When KGeSb (space group R3m, rhombohedral) is calculated with r²SCAN+rVV10, the energy above the convex hull is 38 meV per atom, the cohesive energy (E_coh) is 2.93 eV per atom, the volumetric mass density is 4.10 g/cm3 and the ΔEf with SOC is -0.340 eV per atom.
We ran DFT (r2SCAN) on Ga2Ni3Tm (20-21) (space group P6/mmm, hexagonal) (treated as non-magnetic) and found that its work function Φ is 4.40 eV.
We ran PET-OMat-S (machine-learned potential) on Mo5Nb2 (space group R-3m, rhombohedral) and found that its modulus of rigidity (Hill average) is 89.92 GPa, its VRH-averaged elastic modulus E is 238.5 GPa, its Poisson's ratio (Voigt–Reuss–Hill average) is 0.326, its polycrystalline P-wave velocity is 6.026 km s⁻¹, its polycrystalline transverse sound velocity is 3.060 km s⁻¹ and its Debye temperature (elastic) is 401.5 K.
When PuK2S3 (space group C2/m, monoclinic) is calculated with r²SCAN+rVV10, the cell volume per atom is 27.1 Å^3/atom.
We ran HSE06 with spin–orbit coupling on hole transport in ZrY2O5 (space group Pnma, orthorhombic) and found that its thermoelectric power (TEP) at 900 K with doping of 1e+18 per cubic centimetre is 752 uV/K, its thermoelectric power (TEP) at 900 K with doping of 1e+19 per cubic centimetre is 554 uV/K, its thermoelectric power (TEP) at 900 K with doping of 1e+20 per cubic centimetre is 358 uV/K and its thermoelectric power (TEP) at 900 K with doping of 1e+21 per cubic centimetre is 178 uV/K.
We ran r²SCAN+rVV10, from the Fermi surface on ErGa (space group Cmcm) and found that its average unscreened plasma frequency is 3.43 eV.
When Ge5Te4Se (space group C2/m, monoclinic) is calculated with HSE06 with spin–orbit coupling, the S (undoped, 600 K) is 146 uV/K.
We ran r²SCAN+rVV10 on C26H31N3O6 (space group P1) and found that its calculated bandgap energy is 3.04 eV.
We ran r²SCAN+rVV10 on Sb2TeI (space group R-3m, rhombohedral) and found that its energy above the convex hull is 25 meV per atom, its cohesive energy (E_coh) is 2.56 eV per atom, its volumetric mass density is 5.76 g/cm3 and its ΔEf with SOC is -0.163 eV per atom.
When K5H4F (space group R-3m, rhombohedral) ([0001], [11-20] shear strain component = +3.6%) is calculated with hybrid DFT (HSE06), the calculated bandgap energy is 4.50 eV.
We ran DFT (r2SCAN) on InAg2NaF8 (space group I422, tetragonal) and found that its density of states effective mass for electrons is 33 m_e, its effective density of states in the conduction band at 300 K is 4.8e+21 cm⁻³, its CB1–CB2 separation within the CBM spin channel is 0.00 eV, its mh* (DOS) is 36 m_e, its 300 K effective density of valence-band states NV is 5.5e+21 cm⁻³ and its energy separation to the next valence band of the same spin is 0.00 eV.
When Ta5VC6 (space group P-3m1) is calculated with PET-OMat-S (machine-learned potential), the C44 is 214.8 GPa, the Poisson's ratio (Voigt–Reuss–Hill average) is 0.256, the polycrystalline P-wave velocity is 6.502 km s⁻¹, the polycrystalline transverse sound velocity is 3.724 km s⁻¹ and the Debye temperature (elastic) is 555.9 K.
When BaSrAuP (space group F-43m) is calculated with DFT (PBEsol), the lowest optical-branch frequency at the BZ center (negative for an imaginary mode) is 68.83 cm^-1 and the linear birefringence (e-ray index minus o-ray index) is 0.000.
We ran r²SCAN with spin–orbit coupling on SnVSc (space group P4/nmm, tetragonal) and found that its magnetic anisotropy energy density is 0.67 MJ/m³ and its magnetic anisotropy energy (MAE) is 0.26 meV per magnetic atom.
When F-43m SiGe(110) covered by R-3c LaAlO3(10-14) is calculated with r²SCAN+rVV10, the work of separation (WoS) is 2.06 J/m^2, the smallest cross-interface atomic separation is 1.74 Å and the dipole-induced potential shift at the interface is -2.60 eV.
When PtIr3Ge4 (space group Pm, monoclinic) is calculated with DFT (r2SCAN), the ⟨q_Bader⟩(Ir) is -0.62 e, the ⟨q_Bader⟩(Pt) is -0.63 e and the ⟨q_Bader⟩(Ge) is 0.62 e.